Calculated properties

| compound | symmetry | case | method | result |
|---|---|---|---|---|
| C4Cl3CoO4Si | #146 | [11-20] axis strained uniaxially by -1.5% | HSE06+BSE | photon energy of the first optically allowed exciton resonance 3.108 eV; n at 589 nm including e–h interaction 1.795 |
| BaNiO3 | P63mc | +1% biaxial strain in the (10-10) plane | HSE06+BSE | photon energy of the first optically allowed exciton resonance 2.681 eV |
| C5FeO5 | #15 | - | HSE06+BSE | photon energy of the first optically allowed exciton resonance 2.442 eV |
| SrNiSO6 | P312 | +1% biaxial strain in the (0001) plane | HSE06+BSE | photon energy of the first optically allowed exciton resonance 2.248 eV |